MgHfNi2 in Fm-3m by r2SCAN => reflectance trough wavelength 680 nm, reflectance R(λ_dip) 36 %
Cu1 Na2 Sb2 in No. 12 by r2SCAN+rVV10 => reflectance trough wavelength 550 nm, reflectance R(λ_dip) 34 %
B6 Cr1 Mn2 in No. 71 by r2SCAN => reflectance trough wavelength 460 nm, reflectance R(λ_dip) 47 %
Ir1 Pt1 Ti1 Zn1 in No. 119 by r2SCAN => reflectance trough wavelength 700 nm, reflectance R(λ_dip) 52 %